DFT results

Compound; Symmetry; Method; Remark; Result
KFeO6Cl; P312; DFT-r2SCAN; -; "volume of the unit cell 114.6 Å³; number of atoms in the cell 9"
HfSi5Ge6; Cm; DFT-r2SCAN; -; "unit cell volume 505.8 Å³; number of atoms in the cell 24"
Na2TlPS4; I-42m; PET-OMat-S (machine-learned potential); -; "volume of the unit cell 413.0 Å³; number of formula units Z 2; volume per atom 25.81 Å³"
niobium carbide (Nb4C5); Pm; DFT-r2SCAN; -; "volume of the unit cell (Z = 1) 102.1 Å³; volume per atom 11.34 Å³"
LiScF4; R-3m; DFT (LDA); -; "unit cell volume (hexagonal axes) 186.4 Å³; number of formula units Z 3"
terbium nitride (TbN); Fm-3m; PET-OMat-S (machine-learned potential); -; cell volume (8 atoms) 120.8 Å³
K3Cu8S8; C2/m; r²SCAN+rVV10; -; "volume of the unit cell 740.2 Å³; number of atoms in the cell 38; volume per atom 19.48 Å³"
AlGaSb2; C222; DFT-PBEsol; -; "unit cell volume 182.3 Å³; number of atoms in the cell 8"
HgCdSSe; Pmm2; DFT (LDA); -; unit cell volume (4 atoms) 103.3 Å³
Mg2CdHg5Se2Te6; P1; DFT-PBEsol; doubtful: it relaxed to a cell whose proportions differ from the given one's by over 8%; "cell volume 524.3 Å³; number of formula units Z 1"
beryllium metaphosphate (BeP2O6); Aea2; r²SCAN+rVV10; -; "cell volume 1085 Å³; number of formula units Z 8"
Cu2InBTe2Se2; P1; DFT-PBEsol; -; "unit cell volume (Z = 1) 180.3 Å³; volume per atom 22.53 Å³"